tetragonal La₂Au₄Zn₃In (P4̄m2)
functional: r2SCAN
bare plasma frequency ωpl: 4.32 eV
rms electron group velocity at EF: 4.69 ×10⁵ m/s
λ × ρ0: 13.3 ×10⁻¹⁶ Ω m²
minimum plasma energy ħω_p: 3.30 eV
ħω_p (max): 4.75 eV
best-axis ρλ: 10.7 ×10⁻¹⁶ Ω m²